Simulation summary

Y₂MgPdO₅ [P2/c] by r²SCAN -> magnetization M 0.00 μB per atom
V₂MoO₈ [Cmm2], +1.5% uniaxial strain along [100] by HSE06 -> computed smallest valence-to-conduction band gap at the same k-point 2.501 eV